First-principles data

compound, space group, theory, remark, result
Sr2NbO4, I4/mmm, r2SCAN+rVV10, -, total spin moment 0.00 μB/formula unit
YFe2S6, P-31m, DFT (LDA), -, net magnetic moment 0.00 μB/formula unit
RbCd(NO2)3, R3, DFT-r2SCAN, -, net moment 0.00 μB per formula unit
La4CuN2, Cmcm, DFT-r2SCAN, -, net moment per formula unit 0.94 μB
SrAgP, P6_3/mmc, DFT-r2SCAN, -, net moment per formula unit 0.00 μB
CuMg30VO32, Pmmm, r2SCAN+U, -, total magnetic moment 2.00 μB/formula unit
CrMoO6, P4/mmm, LAK, doubtful, net moment 0.00 μB/formula unit
Zr4ON3, Cmmm, DFT-r2SCAN, -, total magnetic moment per formula unit 0.00 μB